## h-BN in P63/mmc, interstitial Al, in the growth that favours it most
r2SCAN+rVV10 with HSE06 band edges results
remark: further charges may be stable
formation energy (charge +3, Fermi level at VBM): -0.41 eV
formation energy (charge +2, Fermi level at VBM): 1.39 eV
formation energy (charge +1, Fermi level at VBM): 2.85 eV
formation energy (charge 0, Fermi level at VBM): 6.84 eV
formation energy (charge -1, Fermi level at VBM): 11.60 eV
formation energy (charge -2, Fermi level at VBM): 16.88 eV

## scandium carbodiimide (Sc$_2$(CN$_2$)$_3$) in R$\bar{3}$c, point defect S$_{\mathrm{N}}$, μ$_i$ fixed by the host's decomposition phases
r2SCAN with HSE06 band edges results
formation energy (charge +1, Fermi level at VBM): -0.21 eV
formation energy (charge 0, Fermi level at VBM): 3.11 eV
formation energy (charge -1, Fermi level at VBM): 6.17 eV
formation energy (charge -2, Fermi level at VBM): 10.38 eV
formation energy (charge -3, Fermi level at VBM): 15.03 eV

## silver hexaselenohypodiphosphate (Ag$_2$PSe$_3$) in P2$_1$2$_1$2$_1$, point defect H$_{\mathrm{i}}$, at the allowed chemical potentials that minimize its formation energy
r2SCAN with HSE06 band edges results
remark: further charges may be stable
formation energy (charge +1, Fermi level at VBM): 0.76 eV
formation energy (charge -1, Fermi level at VBM): 2.44 eV

## InSiO$_3$ in P$\bar{3}$1m, point defect H$_{\mathrm{i}}$, at the allowed chemical potentials that minimize its formation energy
r2SCAN with HSE06 band edges results
formation energy (charge +1, Fermi level at VBM): -0.93 eV
formation energy (charge 0, Fermi level at VBM): 2.51 eV
formation energy (charge -1, Fermi level at VBM): 5.36 eV